When the (10-11) surface plane of CoRu<sub>3</sub> (space group No. 187) (outermost layer Ru, subsurface Ru and Co) is calculated with r2SCAN, the work function is 4.80 eV. We ran r2SCAN on Ti<sub>3</sub>Nb<sub>2</sub>B<sub>6</sub> (space group No. 65) and found that its colour CIELAB (L*) is 75, its colour CIELAB (a*) is -1, its colour CIELAB (b*) is 1 and its colour CIELAB (C*) is 1. We ran r2SCAN on Mg<sub>5</sub>ZrAu<sub>6</sub> (space group No. 71) and found that its width of hyperbolic range is 0.00 eV and its mean interband ε2 from 800 to 2500 nm is 58. When wulfenite (lead molybdate) is calculated with r2SCAN, the energy above hull is 0.0 meV/atom, the cohesive energy is 5.28 eV/atom, the density is 6.79 g/cm³ and the formation energy with spin-orbit coupling is -1.912 eV/atom. In experiments on it, the density is 6.8 g/cm³ (wulfenite, specific gravity) and the formation enthalpy is -1049 kJ/mol (tetragonal). When Zn2CrO4 (space group Imma) is calculated with r2SCAN+U, the states at the Fermi level per eV per atom of its element (Zn 3d) is 0.038, the states at the Fermi level per eV per atom of its element (Cr 3d) is 0.55 and the states at the Fermi level per eV per atom of its element (O 2p) is 0.12. When Sr<sub>2</sub>MnO<sub>4</sub> (space group No. 14) is calculated with r2SCAN+U shifted to the HSE06 gap, the calculated onset above band gap is 0.04 eV, the onset of direct absorption at 10 per μm is 3.04 eV, the direct absorption at 589 nm is 0.00 per μm and the efficiency of an ideal solar cell 0.5 μm thick by direct absorption is 10.3 %. When GeBr<sub>2</sub>F<sub>10</sub> (space group No. 14) is calculated with r2SCAN+rVV10, the bulk over shear modulus is 2.29, the longitudinal sound speed is 2.94 km/s, the transverse sound speed is 1.55 km/s, the mean sound speed is 1.73 km/s, the Debye temperature is 213 K and the minimum lattice thermal conductivity is 0.57 W/(m K). We ran r2SCAN on TiNb<sub>3</sub>Fe<sub>8</sub> (space group No. 160) and found that its states at the Fermi level per eV per atom of its element (Ti 3d) is 0.85, its states at the Fermi level per eV per atom of its element (Nb 4d) is 1.33 and its states at the Fermi level per eV per atom of its element (Fe 3d) is 0.57. We ran r2SCAN on La<sub>4</sub>Pd<sub>12</sub>Sn (space group No. 229) and found that its states at Fermi level with spin-orbit coupling is 0.30 per eV per atom. When the (210) surface plane of Sr<sub>6</sub>SnO<sub>8</sub> (space group No. 225) is calculated with r2SCAN, the surface energy is 0.99 J/m². When BaCo<sub>2</sub>Al<sub>5</sub> (space group No. 71) is calculated with r2SCAN, the elastic constant (C11) is 144 GPa, the elastic constant (C12) is 37.3 GPa, the elastic constant (C13) is 4.4 GPa, the elastic constant (C22) is 162 GPa, the elastic constant (C23) is 48.0 GPa and the elastic constant (C33) is 89.7 GPa. When beta-strontium orthosilicate (space group No. 14) is calculated with r2SCAN, the mean phonon frequency (Sr) is 139 cm-1, the mean phonon frequency (Si) is 594 cm-1 and the mean phonon frequency (O) is 437 cm-1. When Ba6Sr12Ca (space group R-3) is calculated with r2SCAN, the nearest neighbours (Sr–Sr) is 4.14 Å and the nearest neighbours (Ba–Ca) is 4.16 Å. We ran r2SCAN on Eu3Rh (space group Pnma) and found that its elastic constant (C11) is 56.7 GPa, its elastic constant (C12) is 25.7 GPa, its elastic constant (C13) is 23.5 GPa, its elastic constant (C22) is 44.8 GPa, its elastic constant (C23) is 18.0 GPa and its elastic constant (C33) is 43.9 GPa. We ran r2SCAN+rVV10 on TlLaTeS (space group R-3m) and found that its distance to the next valence band is 0.44 eV. When the ZnTe(001)/CaSi interface is calculated with r2SCAN, the interface energy is -0.65 J/m². When HfRuTe (space group No. 216) (at 300 K) is calculated with r2SCAN, the frequency below which heat is carried (50%) is 77 cm-1 and the frequency below which heat is carried (90%) is 149 cm-1. We ran RPBE on tetragonal dimanganese boride (space group No. 140) (remark: in its own antiferromagnetic order) and found that its magnetic moment is 0.00 μB per atom. We ran HSE06 on a missing tin atom in cubic tin dioxide (space group No. 205) (remark: further charges may be stable) and found that its transition level above valence band (+4/+3) is 1.14 eV, its transition level below conduction band (+4/+3) is 1.42 eV, its transition level above valence band (+3/+2) is 1.25 eV, its transition level below conduction band (+3/+2) is 1.32 eV, its transition level above valence band (+2/0) is 1.78 eV and its transition level below conduction band (+2/0) is 0.79 eV. We ran HSE06 on FrRa<sub>2</sub>Ni<sub>2</sub>F<sub>9</sub> (space group No. 160) and found that its sizes of the largest moments within atomic spheres (Ni) is 1.75 μB. When In2N (space group R-3m) is calculated with r2SCAN (remark: without LO-TO splitting), the highest zone-center phonon is 310 cm⁻¹. When a copper interstitial in cuprous aluminum tetrachloride (space group No. 112) is calculated with r2SCAN with HSE06 band edges, the zero phonon line (hole capture at charge -1) is 2.59 eV. When MgCu<sub>4</sub> (space group No. 87) is calculated with r2SCAN, the formation energy is -0.02 eV per atom. We ran r2SCAN on Zr<sub>2</sub>MoSi<sub>2</sub> (space group No. 127) and found that its density is 6.49 g/cm³, its energy above competing phases is 8 meV/atom, its cohesive energy is 6.11 eV/atom and its states at Fermi level is 0.31 per eV per atom. We ran r2SCAN+U+rVV10 on Rb2WBr2Cl4 (space group I4/mmm) and found that its electron density of states mass is 3.0 m_e, its effective density of conduction states at 300 K is 1.3e+20 per cm³, its distance to the next conduction band of its spin is 0.97 eV, its hole mass is 7.3 m_e, its hole density of states mass is 7.7 m_e and its effective density of valence states at 300 K is 5.4e+20 per cm³. When IrB<sub>3</sub> (space group No. 194) is calculated with the RPA on formation and cohesion (on r2SCAN's orbitals), the cohesive energy by the RPA is 5.98 eV per atom and the formation energy by the RPA is 0.026 eV per atom. We ran HSE06 on GaAlAsSb (space group No. 156) (at 6 GPa) and found that its calculated smallest direct gap is 1.133 eV. When LaYCo<sub>2</sub>Ga<sub>2</sub> (space group No. 164) is calculated with r2SCAN with spin–orbit coupling, the magnetic anisotropy energy is 0.10 meV per magnetic atom. We ran r2SCAN on the 3C-SiC(110)/Pt<sub>3</sub>Zn interface and found that its interface energy is 0.37 J/m². When C<sub>8</sub>H<sub>6</sub>Br<sub>4</sub> (space group No. 2) is calculated with r2SCAN+rVV10, the elastic constant (C45) is -0.7 GPa, the elastic constant (C46) is 0.8 GPa and the elastic constant (C56) is 2.2 GPa. When Na substituting for Ge in Ge2N2O (space group Cm) (1 in 12) is calculated with r2SCAN (remark: doubtful), the largest spin moment on one atom is 0.693 μB. We ran r2SCAN on Zr<sub>2</sub>CSn (space group No. 166) and found that its resistivity times mean free path, ρλ (in the basal plane) is 9.889 10⁻¹⁶ Ω m² and its resistivity times mean free path, ρλ (along c) is 28.34 10⁻¹⁶ Ω m².